RS-DDH run on monoclinic Br2ClY [C2/m], selenium on the bromine site, on 1 of 16 sublattice sites finished: theoretical energy of the lowest unoccupied state relative to the highest occupied state = 3.406 eV, total spin magnetic moment of the cell = 1 Bohr magnetons, maximum local spin moment = 0.707 Bohr magnetons
AM05 run on Al6As5Sb [P3m1], Ti substituting for Al (site 6 of 6), 1 in 24 finished: theoretical energy of the lowest unoccupied state relative to the highest occupied state = 0.000 eV
MS-B86bl run on triclinic AlIn6PSb6 [P1], mercury on the indium site (site 3 of 3), on 1 of 12 sublattice sites finished: theoretical energy of the lowest unoccupied state relative to the highest occupied state = 0.000 eV
DFT (LDA) run on layered hexagonal MgMoN2, gold on the molybdenum site, on 1 of 8 sublattice sites finished: theoretical energy of the lowest unoccupied state relative to the highest occupied state = 0.000 eV
optB88-vdW run on chalcopyrite silver gallium selenide [I-42d], rhenium on the silver site, 25% Re substitution finished: theoretical energy of the lowest unoccupied state relative to the highest occupied state = 0.000 eV
DFT-PBEsol run on tetragonal rubidium manganese mercury chloride Rb2MnHgCl6 [I4/mmm], bromine on the chlorine site, on 1 of 18 sublattice sites (remark: not the ground state) finished: theoretical energy of the lowest unoccupied state relative to the highest occupied state = 0.000 eV, theoretical max. energy gap near E_F = 0.271 eV